Calculated properties

r2SCAN+U gives triclinic CuGeO₃ [P-1] a Θ_CW of -30 K.
DFT-LDA predicts that tetragonal KCuC₂ [P4/mmm] has a calculated E_gap of 1.93 eV.
r2SCAN+rVV10 predicts that monoclinic C₂₂H₂₆CdN₄O₆ [C2] has an electron effective mass of 2.50 m₀.
HSE gives trigonal LiAgPtCl₆ [P-31c] a calculated E_gap of 2.51 eV.
r²SCAN predicts that tetragonal Pd₆AgZn [P4/mmm] has a ρλ product along the least favorable axis of 7.53 ×10⁻¹⁶ Ω m².
r²SCAN predicts that tetragonal Mn₂FeZn [P4mm] has a fractional change in magnetic moment per fractional change in volume of 0.76 and a hydrostatic bulk modulus of 86.4 GPa.
r2SCAN+rVV10 predicts that Tl2HgGeSe4 [I-42m] has a thallium 6s occupation number per atom of 1.9, a normalized first moment of the occupied Tl 6s projected density of states about the VBM of -4.66 eV, a thallium 6p occupation number per atom of 1.1, a mercury 5d occupation number per atom of 10, a normalized first moment of the occupied Hg 5d projected density of states about the VBM of -6.81 eV and a germanium 4s occupation number per atom of 1.3.
r2SCAN+rVV10 predicts that trigonal WMo₂Te₂Se₄ [P3m1] has a tellurium 5p occupation number per atom of 4.0, a normalized first moment of the occupied Te 5p projected density of states about the VBM of -3.18 eV, a selenium 4p occupation number per atom of 4.2 and a normalized first moment of the occupied Se 4p projected density of states about the VBM of -3.83 eV.
r2SCAN+rVV10 predicts that orthorhombic K₂CuNbSe₄ [Fddd] has a shortest Nb–Se distance of 2.41 Å, a shortest Cu–Se distance of 2.44 Å and a shortest K–Se distance of 3.45 Å.
v2-sregTM predicts that tetragonal CoPt₂Pd₂ [I4/mmm] (at p = 5 GPa) has a N(E) within ~0.2 eV of E_F of 1.177 states/eV per atom, a spin polarization near the Fermi level of -23.00 % and a max. atomic spin moment m_s of 2.029 μ_B.
GGA-PBEsol gives K3TeO3F3 [R3] (+3% biaxial strain in the (0001) plane, other dimensions held) an electron effective mass of 0.77 m₀.
r²SCAN gives tetragonal BiAuOTe [P4/nmm] a mean Bader atomic volume of bismuth of 20.1 Å³, a mean Bader atomic volume of gold of 21.2 Å³, a mean Bader atomic volume of oxygen of 12.9 Å³ and a mean Bader atomic volume of tellurium of 30.1 Å³.
r2SCAN+rVV10 predicts that tetragonal Ag₅AlCl₈ [I-4m2] has a shortest Al–Cl distance of 2.16 Å and a shortest Ag–Cl distance of 2.46 Å.
r2SCAN+rVV10 predicts that tetragonal LiMnPt₂Sn₂ [P-4m2] has a magnetic moment of 0.67 μB per atom.
r2SCAN+U and HSE06 gives rhombohedral NiSc₂TiO₆ [R3] a wavenumber of the most intense infrared band of 422 cm-1, an integrated molar absorption coefficient of the strongest IR band of 2520 km/mol, a total integrated IR intensity of 11977 km/mol and a highest polar longitudinal optical phonon frequency of 763 cm-1.
r²SCAN gives orthorhombic Li₂PtTeO₆ [Pnn2] an electron effective mass of 2.30 m₀.